Simulation summary

formula, symmetry, system, theory, remark, surface formation energy [J/m²]
(010) P₄O₃S₆ surface, P2₁/m, -, r2SCAN+rVV10, -, 0.13
(101) Ti₃Fe₂Al surface, P4/mmm, 8.3 Å film, MS0, doubtful: it includes the strain energy of another functional's geometry, 2.52